{"compound": "monoclinic PbSiSe₃", "space_group": "P2₁/c, No. 14", "method": "r²SCAN", "clamped-ion permittivity ε∞ computed with the r2SCAN functional": 7.41}
{"compound": "orthorhombic Be₂(CO₃)F₂", "space_group": "Cmm2, No. 35", "method": "r²SCAN", "clamped-ion permittivity ε∞ computed with the r2SCAN functional": 1.96}
{"compound": "cubic CsK₂Sb", "method": "r²SCAN", "clamped-ion permittivity ε∞ computed with the r2SCAN functional": 6.09}
{"compound": "CaCu2S2", "space_group": "P-3m1", "method": "r²SCAN", "clamped-ion permittivity ε∞ computed with the r2SCAN functional": 7.44}
{"compound": "monoclinic NaLi₂BeAlS₄", "space_group": "P2₁, No. 4", "method": "r²SCAN", "clamped-ion permittivity ε∞ computed with the r2SCAN functional": 3.61}
{"compound": "Ca2Al6O11", "space_group": "P42/mnm", "method": "r²SCAN", "clamped-ion permittivity ε∞ computed with the r2SCAN functional": 3.25}
{"compound": "NaLi2AsO4", "space_group": "I-42m", "method": "r²SCAN", "clamped-ion permittivity ε∞ computed with the r2SCAN functional": 2.65}
{"compound": "BeSiO3", "space_group": "Pbcm", "method": "r²SCAN", "clamped-ion permittivity ε∞ computed with the r2SCAN functional": 2.54}
{"compound": "rhombohedral lanthanum beryllium palladium oxide La₂BePdO₆", "space_group": "R-3, No. 148", "method": "r²SCAN", "clamped-ion permittivity ε∞ computed with the r2SCAN functional": 6.61}
{"compound": "orthorhombic Ag₂HgSI₂", "space_group": "Cmc2₁, No. 36", "method": "r²SCAN", "clamped-ion permittivity ε∞ computed with the r2SCAN functional": 5.51}
{"compound": "LuSc(BO3)2", "space_group": "P21/c", "method": "r²SCAN", "clamped-ion permittivity ε∞ computed with the r2SCAN functional": 3.45}
{"compound": "rocksalt RbCl", "space_group": "Fm-3m, No. 225", "method": "r²SCAN", "clamped-ion permittivity ε∞ computed with the r2SCAN functional": 2.28, "experimental value": "electronic permittivity 2.19"}
{"compound": "monoclinic Tl₄BSe₂SCl", "space_group": "Cm, No. 8", "method": "r²SCAN", "clamped-ion permittivity ε∞ computed with the r2SCAN functional": 6.40}
{"compound": "rhombohedral Li₂TaSbO₆", "space_group": "R3, No. 146", "method": "r²SCAN", "clamped-ion permittivity ε∞ computed with the r2SCAN functional": 4.22}
{"compound": "tetragonal AgGaGeSe₄", "space_group": "I-4, No. 82", "method": "r²SCAN", "clamped-ion permittivity ε∞ computed with the r2SCAN functional": 7.10}
{"compound": "rhombohedral LiAcTeF₂", "space_group": "R3m, No. 160", "method": "r²SCAN", "clamped-ion permittivity ε∞ computed with the r2SCAN functional": 4.37}